[HSE06 with spin–orbit coupling] Li4Ta3NbO12 (R3), holes: thermoelectric power at 300 K and a carrier density of 1e+18 cm⁻³ = 700 μV/K, thermoelectric power at 300 K and a carrier density of 1e+19 cm⁻³ = 502 μV/K, thermoelectric power at 300 K and a carrier density of 1e+20 cm⁻³ = 312 μV/K, thermoelectric power at 300 K and a carrier density of 1e+21 cm⁻³ = 160 μV/K
[HSE06 with spin–orbit coupling] MgZnTeSe (R3m), hole carriers: thermoelectric power at 300 K and a carrier density of 1e+18 cm⁻³ = 423 μV/K, thermoelectric power at 300 K and a carrier density of 1e+19 cm⁻³ = 234 μV/K, thermoelectric power at 300 K and a carrier density of 1e+20 cm⁻³ = 85 μV/K, thermoelectric power at 300 K and a carrier density of 1e+21 cm⁻³ = 24 μV/K
[r2SCAN with spin–orbit coupling] HfZnPN (R-3m), hole carriers (remark: The undoped crystal's own electrons and holes change the coefficient by 10 μV/K or more up to 10¹⁹ per cm³ at 600 K and up to 10²⁰ at 900 K, and the second set's often at heavier doping and lower temperature too. Those values hang on the gap, and on giving electrons and holes the same relaxation time. r2SCAN usually makes a gap too narrow. HSE06 gives these bands a gap of 0.78 eV): thermoelectric power at 300 K and a carrier density of 1e+18 cm⁻³ = 421 μV/K, thermoelectric power at 300 K and a carrier density of 1e+19 cm⁻³ = 239 μV/K, thermoelectric power at 300 K and a carrier density of 1e+20 cm⁻³ = 107 μV/K, thermoelectric power at 300 K and a carrier density of 1e+21 cm⁻³ = 18 μV/K
[r2SCAN with spin–orbit coupling] MgPt3O6 (Cmmm), hole carriers (remark: The undoped crystal's own electrons and holes change the coefficient by 10 μV/K or more up to 10¹⁹ per cm³ at 600 K and up to 10²⁰ at 900 K, and the second set's often at heavier doping and lower temperature too. Those values hang on the gap, and on giving electrons and holes the same relaxation time. r2SCAN usually makes a gap too narrow. HSE06 gives these bands a gap of 1.21 eV): thermoelectric power at 300 K and a carrier density of 1e+18 cm⁻³ = 684 μV/K, thermoelectric power at 300 K and a carrier density of 1e+19 cm⁻³ = 485 μV/K, thermoelectric power at 300 K and a carrier density of 1e+20 cm⁻³ = 285 μV/K, thermoelectric power at 300 K and a carrier density of 1e+21 cm⁻³ = 72 μV/K